Within r2SCAN meta-GGA, B2Ga2Al3P7 in R3m, No. 160 is found to have a unit-cell volume (hexagonal axes, Z = 3) of 755.0 Å³.